Computed values

With r2SCAN, we obtain for Rh2SbSn [Pmc21] a calculated E_gap of 0.0 eV.

Calculations on Fe2MoO6 [Cc] with HSE06 yield a mean AM spin splitting at the HSE06 level of 0.129 eV.

Calculations on HfO5SnZr [P21/c] with r²SCAN+rVV10 yield a D_calc of 7.48 g/cm^3.

With DD-RSH-CAM, we obtain for oxammite (C2H10N2O5) a calculated minimum vertical band gap of 8.255 eV.